Simulation summary

r2SCAN+rVV10 run on rock-salt holmium arsenide (100)/monoclinic Nb2Se(001) finished: work of separation = 0.96 J/m², minimum interfacial distance = 2.86 Å, work function of HoAs minus that of Nb2Se = 0.35 eV
r2SCAN+rVV10 run on TiAl(101) on Li2O(111) (antifluorite structure) (remark: this method failed a lab check: a work of adhesion's change between two substrates) finished: work of separation = 0.47 J/m², metal–substrate work of adhesion Wa (not exceeding 2σ_metal) = 0.47 J/m², contact angle = 141 deg
r2SCAN+rVV10 run on cubic cadmium fluoride (110)/tetragonal barium tungstate (001) finished: work of separation = 0.744 J/m², minimum interfacial distance = 2.21 Å, interface dipole potential step ΔV = -0.748 eV
r2SCAN+rVV10 run on lithium chloride (110) (rock salt type)/palladium(111) interface (remark: this method failed a lab check: a work of adhesion's change between two substrates) finished: work of separation = 0.750 J/m², metal–substrate work of adhesion Wa (not exceeding 2σ_metal) = 0.751 J/m², contact angle = 127 deg
r2SCAN+rVV10 run on hexagonal Nb4AlC3(0001)/cubic titanium nitride (100) finished: work of separation = 2.55 J/m², minimum interfacial distance = 2.23 Å, work function of Nb4AlC3 minus that of TiN = 1.83 eV
r2SCAN+rVV10 run on cubic iridium(111)/hexagonal niobium disilicide (0001) finished: work of separation = 5.89 J/m², minimum interfacial distance = 2.37 Å, work function of Ir minus that of NbSi2 = 1.49 eV
r2SCAN+rVV10 run on vanadium monoboride (101) (CrB type)/titanium(0001) interface (remark: this method failed its lab check) finished: work of separation = 4.87 J/m², metal–substrate work of adhesion Wa (not exceeding 2σ_metal) = 4.81 J/m², contact angle = 0 deg
r2SCAN+rVV10 run on tetragonal tin(110)/tetragonal barium orthostannate (001) (remark: this method failed a lab check: work of separation) finished: work of separation = 0.650 J/m²
r2SCAN+rVV10 run on P63/mmc Ti2AlN(10-10) on Fm-3m CaTe(100) (remark: this method failed a lab check: work of separation) finished: work of separation = 0.61 J/m²
r2SCAN+rVV10 run on cubic strontium oxide (100)/cubic gallium arsenide (100) finished: work of separation = 0.828 J/m², minimum interfacial distance = 1.93 Å, interface dipole potential step ΔV = -2.83 eV
r2SCAN+rVV10 run on Fm-3m YSb(100) on P-3m1 Co2AlSi2(11-20) finished: work of separation = 1.98 J/m², minimum interfacial distance = 2.64 Å, work function of YSb minus that of Co2AlSi2 = -0.913 eV
r2SCAN+rVV10 run on molybdenum monoboride (110) (α-MoB type)/cerium(111) interface finished: work of separation = 3.46 J/m², metal–substrate work of adhesion Wa (not exceeding 2σ_metal) = 2.87 J/m², contact angle = 0 deg, film–substrate separation = 2.07 Å
r2SCAN+rVV10 run on tetragonal calcium hydride iodide (001)/palmierite-type barium orthovanadate (01-12) finished: work of separation = 0.25 J/m², minimum interfacial distance = 3.21 Å, interface dipole potential step ΔV = 0.19 eV
r2SCAN+rVV10 run on orthorhombic Rb2Se3(010)/cubic strontium oxide (100) finished: work of separation = 0.380 J/m², minimum interfacial distance = 2.85 Å, interface dipole potential step ΔV = -0.435 eV
r2SCAN+rVV10 run on β-K2SO4(001)/tetragonal magnesium fluoride (100) finished: work of separation = 0.427 J/m², minimum interfacial distance = 2.06 Å, interface dipole potential step ΔV = -2.83 eV
r2SCAN+rVV10 run on orthorhombic LaRh(010)/orthorhombic SRO(101), fit 2 finished: work of separation = 4.36 J/m², minimum interfacial distance = 2.43 Å, work function of LaRh minus that of SrRuO3 = -2.04 eV
r2SCAN+rVV10 run on I4/mcm CoSn2(110) on P63/mmc Be(0001), fit 2 finished: work of separation = 1.61 J/m², minimum interfacial distance = 2.19 Å, work function of CoSn2 minus that of Be = -0.920 eV
r2SCAN+rVV10 run on cubic beryllium selenide (110)/cubic rubidium germanium iodide (110) finished: work of separation = 0.24 J/m², minimum interfacial distance = 2.51 Å, interface dipole potential step ΔV = 0.20 eV
r2SCAN+rVV10 run on Ga(010) on Si-ended La2SiO5(010) (X1 oxyorthosilicate structure) (remark: this method failed a lab check: a work of adhesion's change between two substrates) finished: work of separation = 0.81 J/m², metal–substrate work of adhesion Wa (not exceeding 2σ_metal) = 0.81 J/m², contact angle = 113 deg
r2SCAN+rVV10 run on Fd-3m Si(100) on R-3m Bi4Te3(10-14) finished: work of separation = 1.34 J/m², minimum interfacial distance = 2.54 Å, interface dipole potential step ΔV = 0.29 eV
r2SCAN+rVV10 run on monoclinic tantalum pentoxide (111)/rhombohedral gallium fluoride (01-12) finished: work of separation = 1.12 J/m², minimum interfacial distance = 1.92 Å, interface dipole potential step ΔV = -1.77 eV
r2SCAN+rVV10 run on orthorhombic barium titanate (010)/monoclinic Bi2In4S9(001) finished: work of separation = 1.04 J/m², minimum interfacial distance = 2.19 Å, interface dipole potential step ΔV = -1.18 eV
r2SCAN+rVV10 run on tetragonal Ta2Ni(110)/rhombohedral germanium telluride (11-20) (remark: this method failed a lab check: work of separation) finished: work of separation = 3.07 J/m²
r2SCAN+rVV10 run on orthorhombic dinickel germanide (100)/L12 trinickel silicide (110) finished: work of separation = 3.82 J/m², minimum interfacial distance = 2.26 Å, work function of Ni2Ge minus that of Ni3Si = 0.266 eV
r2SCAN+rVV10 run on rhombohedral antimony(0001)/L12 ScRh3(100), fit 3 finished: work of separation = 2.89 J/m², minimum interfacial distance = 2.49 Å, work function of Sb minus that of ScRh3 = -0.372 eV
r2SCAN+rVV10 run on fcc aluminum(111)/orthorhombic SrSn(010) finished: work of separation = 1.00 J/m², minimum interfacial distance = 3.08 Å, work function of Al minus that of SrSn = 2.03 eV
r2SCAN+rVV10 run on tetragonal thallium indium ditelluride (110)/tetragonal tin dioxide (110) finished: work of separation = 0.377 J/m², minimum interfacial distance = 2.71 Å, interface dipole potential step ΔV = -1.44 eV
r2SCAN+rVV10 run on Ta-terminated tantalum nitride (0001) (ε-TaN structure)/iron(110) interface finished: work of separation = 5.54 J/m², metal–substrate work of adhesion Wa (not exceeding 2σ_metal) = 5.54 J/m², contact angle = 17.8 deg, film–substrate separation = 2.03 Å
r2SCAN+rVV10 run on tetragonal zirconium silicon selenide (001)/tetragonal cadmium tin arsenide (110) (remark: this method failed a lab check: work of separation) finished: work of separation = 0.27 J/m²
r2SCAN+rVV10 run on P63/mmc LiNbO2(0001) on R-3 CaSnO3(0001) finished: work of separation = 2.10 J/m², minimum interfacial distance = 2.03 Å, interface dipole potential step ΔV = 0.71 eV
r2SCAN+rVV10 run on Pm-3m LaCd(110) on R-3m RbNdO2(10-14) (remark: this method failed a lab check: work of separation) finished: work of separation = 0.95 J/m²
r2SCAN+rVV10 run on niobium disilicide (0001) (C40 type)/bismuth(0001) interface finished: work of separation = 1.20 J/m², metal–substrate work of adhesion Wa (not exceeding 2σ_metal) = 0.62 J/m², contact angle = 0 deg, film–substrate separation = 2.69 Å